DFT results

Q: What does r2SCAN give for chalcopyrite CdSiAs<sub>2</sub>?
A: The ρ<sub>calc</sub> is 5.04 g cm⁻³, the energy relative to competing phases is -48 meV per atom and the cohesive energy E<sub>c</sub> is 3.07 eV/atom.
Measurements on CdSiAs2 (I-42d) find a density of 5.12 g/cm³ (chalcopyrite, X-ray density, X-ray diffraction).

Q: What does rev-vdW-DF2 give for a 2D form of FeBr<sub>2</sub> (two layers, parallel, Br over a deeper Br)?
A: The DOS near E<sub>F</sub> (about ±0.2 eV) is 0.940 states/eV per atom, the spin polarization ratio near the Fermi energy is -100 % and the largest atomic spin magnetic moment is 3.452 Bohr magnetons.

Task: estimate the r2SCAN result for CoCuRbF<sub>6</sub> (#9).
Answer: ρ<sub>calc</sub> 4.01 g cm⁻³, energy relative to competing phases 2 meV per atom and cohesive energy E<sub>c</sub> 3.94 eV/atom

Task: estimate the r2SCAN result for ZnNi(CN)4 (P42/mmc).
Answer: ρ<sub>calc</sub> 1.06 g cm⁻³, energy relative to competing phases 253 meV per atom and cohesive energy E<sub>c</sub> 5.39 eV/atom

Q: What does WC give for TiSb<sub>2</sub> (#140) (+1.5% biaxial strain in the (001) plane)?
A: The theoretical band-gap energy is 0.00 eV.

Task: estimate the LAK result for Al<sub>3</sub>AsSb<sub>2</sub> (#156) (+3% uniaxial strain along [0001], other dimensions held).
Answer: effective mass of electrons 0.12 mₑ

Task: estimate the r2SCAN result for CsLiF2 (C2/c).
Answer: theoretical band-gap energy 7.40 eV

Q: What does PBEsol give for TaN (#109)?
A: The ρ<sub>calc</sub> is 15.19 g cm⁻³, the avg. NN distance r<sub>NN</sub> is 2.207 angstrom, the unit-cell parameter a is 2.890 angstrom, the cell length c is 10.20 angstrom and the average nearest-neighbor distance at the 6-coordinate N site is 2.220 angstrom.
Experimentally, TaN (phase not stated) has a density of 14.4 g/cm³.

Q: What does r2SCAN give for H<sub>2</sub>ZnSO<sub>5</sub> (#2) (-3.6% biaxial strain in the (100) plane)?
A: The reciprocal of the direction-averaged inverse hole effective mass is 1.985 mₑ, the strain energy is 13.07 meV per atom and the average in-plane stress (σ<sub>xx</sub> + σ<sub>yy</sub>)/2 (tensile > 0) is -5.580 GPa.

Task: estimate the r2SCAN result for CdMgS<sub>2</sub> (#33).
Answer: magnetic moment 0.00 μB/atom

Task: estimate the r2SCAN result for NaBS<sub>2</sub> (#167).
Answer: magnetic moment 0.00 μB/atom

Q: What does r2SCAN give for SnMg<sub>3</sub> (#221)?
A: The ρ<sub>calc</sub> is 3.60 g cm⁻³, the cohesive energy E<sub>c</sub> is 2.24 eV/atom and the DOS at the Fermi level is 0.338 per eV per atom.

Task: estimate the PBEsol result for B1 RbBr.
Answer: unit-cell parameter a 6.848 angstrom, ρ<sub>calc</sub> 3.420 g cm⁻³, avg. NN distance r<sub>NN</sub> 3.424 angstrom and average distance from Br to its 6 nearest neighbors 3.424 angstrom
In experiments on it, a = 6.868 Å (NaCl structure, x-ray diffraction) and the density is 3.35 g/cm³ (face-centred cubic).

Task: estimate the PBE result for Co<sub>3</sub>YGe<sub>2</sub> (#191).
Answer: volume 14.7 Å³/atom

Task: estimate the r2SCAN result for CuAgRhRu (#216) (remark: doubtful).
Answer: volume 14.5 Å³/atom

Q: What does HSE06 give for GeHCl<sub>3</sub> (#62)?
A: The theoretical band-gap energy is 6.27 eV.

Task: estimate the r2SCAN+rVV10 result for PtKRb (#129).
Answer: formation enthalpy 0.04 eV/atom

Q: What does HSE06 give for AgLuS<sub>2</sub> (#141)?
A: The magnetic moment is 0.00 μB/atom.

Q: What does r2SCAN give for Pd<sub>6</sub>LuNaO<sub>8</sub> (#200)?
A: The volume is 11.8 Å³/atom.

Q: What does HSE06 give for ScCa<sub>2</sub>SbO<sub>6</sub> (#146)?
A: The magnetic moment is 0.00 μB/atom.

Q: What does full matrix elements in PBEsol, on HSE06's bands give for chalcopyrite GaLiTe<sub>2</sub> (carriers: holes)?
A: The full-matrix-element hole mobility is 140 cm² V⁻¹ s⁻¹.

Q: What does G0W0 from r2SCAN (with r2SCAN's spin-orbit coupling added) give for K2GaAlTe4 (I-42m)?
A: The theoretical minimum direct band gap (G0W0+SOC) is 2.62 eV and the theoretical ΔE<sub>g</sub> (direct minus fundamental, SOC-corrected G0W0) is 0.33 eV.

Task: estimate the r2SCAN+rVV10 result for wurtzite GeSi (P63mc).
Answer: ρ<sub>calc</sub> 3.95 g cm⁻³, energy relative to competing phases 27 meV per atom and cohesive energy E<sub>c</sub> 4.41 eV/atom

Task: estimate the r2SCAN result for Li2ZnGe2Si2 (I-4).
Answer: magnetic moment 0.00 μB/atom